Calculated properties

Within r2SCAN+rVV10, beta-WCl6 is found to have a theoretical E_g^dir of 1.66 eV and a theoretical E_g (with SOC) of 1.60 eV. the V-Rh-Ga compound VRh3Ga2 [P4/mmm] was studied in DFT (r2SCAN), where its ⟨V_Bader⟩(V) equals 10.1 Å^3, its ⟨V_Bader⟩(Rh) equals 16.7 Å^3 and its ⟨V_Bader⟩(Ga) equals 10.7 Å^3.